formula	symmetry	case	functional	remark	result
BaNiAu11	C2/m	-	r2SCAN meta-GGA	-	average volume per atom 19 Å3/atom
half-Heusler DyNiBi	-	substitutional C impurity at the Bi site (C_Bi), at the defect's most favorable μ limit	r2SCAN with HSE06 band edges	-	formation energy in the +1 charge state with the Fermi level at the valence band maximum 3.45 eV; formation energy in the 0 charge state with the Fermi level at the valence band maximum 3.18 eV; formation energy in the -1 charge state with the Fermi level at the valence band maximum 3.19 eV
CdGeI4	C2/m	-	r2SCAN with spin–orbit coupling	-	valence-band spin splitting 0.00 meV; valence-band spin-splitting coefficient α 0.00 eV Å; conduction-electron spin splitting 0.00 meV; k-linear conduction-band spin-splitting coefficient 0.00 eV Å
Zn2Ga2Sn2Sb5As	C2	-	HSE06 hybrid DFT	doubtful	theoretical energy band gap 0.2 eV